Calculations on RbTcF8 (space group P4/nmm, #129) with r²SCAN yield a mean on site force constant (Rb) of 28 N/m, a mean on site force constant (Tc) of 847 N/m and a mean on site force constant (F) of 174 N/m.

With r²SCAN with HSE06 band edges, we obtain for ZrSi2 on GaAs(001) (remark: this method failed a lab check: a barrier's change between two contacts on one III–V crystal; this method failed a lab check: a barrier's change between two nitrides or other such compounds on Si or Ge) an electron barrier of 0.61 eV and a hole barrier of 0.61 eV.

With r²SCAN, we obtain for CoNiPt2 (space group Pmmm, #47) a field gradient Vzz (Co) of -5.07 ×10²¹ V/m², a quadrupole coupling size (Co) of 51.5 MHz, a highest NQR line (Co) of 10.7 MHz and a field gradient Vzz (Ni) of 3.12 ×10²¹ V/m².

With r²SCAN with HSE06 band edges, we obtain for a sulfur substitutional on phosphorus (S_{P}) in Sr3Al2P4 (space group C2/c, #15) (site 8f at 0.16 0.08 0.58, in the growth that favours it most) a formation energy with Fermi level in mid gap of 0.62 eV.